First-principles data

1. AlGaN2(100) (Pmc21) [wurtzite (11-20)]/NdNbO4(010) (C2/c): r²SCAN+rVV10 separation work 2.47 J m⁻², shortest film–substrate distance 1.80 Å, interface dipole potential step ΔV 0.201 eV